Computed values

Within r2SCAN+rVV10 with HSE06 band edges, C2/c Y2SiO5(11-1) on Pnma BaSi2O5(100) is found to have a valence offset (film less substrate) of 0.956 eV and a conduction offset (film less substrate) of 0.835 eV.
Within r2SCAN+rVV10 with HSE06 band edges, R-3m LiRhO2(10-14) on P42/mnm TiO2(100) is found to have a valence offset (film less substrate) of 1.51 eV and a conduction offset (film less substrate) of 1.52 eV.
Within r2SCAN+rVV10 with HSE06 band edges, Fm-3m PbF2(110) on Fm-3m PbS(110), fit 2 is found to have a valence offset (film less substrate) of -2.90 eV and a conduction offset (film less substrate) of 2.09 eV.
KDyS2(0001)/BaSnO3(100), coincidence cell 3 was studied in r2SCAN+rVV10 with HSE06 band edges (remark: 4f levels left out), where its valence offset (film less substrate) equals 2.09 eV and its conduction offset (film less substrate) equals 2.66 eV.
Within r2SCAN+rVV10 with HSE06 band edges, Pm-3m CsPbCl3(100) on R-3c Al2O3(0001) is found to have a valence offset (film less substrate) of 2.76 eV and a conduction offset (film less substrate) of -3.88 eV.
TlF(100)/orthorhombic CsPbBr3(010) was studied in r2SCAN+rVV10 with HSE06 band edges, where its valence offset (film less substrate) equals -0.609 eV and its conduction offset (film less substrate) equals 1.22 eV.
InSb(110)/AgInTe2(110) was studied in r2SCAN+rVV10 (remark: not checked against measurements), where its valence offset (film less substrate) equals 0.30 eV and its conduction offset (film less substrate) equals -0.21 eV.
Within r2SCAN+rVV10 with HSE06 band edges, F-43m GaSb(110) on I41/amd Mg2NF(001) is found to have a valence offset (film less substrate) of 1.42 eV and a conduction offset (film less substrate) of -1.64 eV.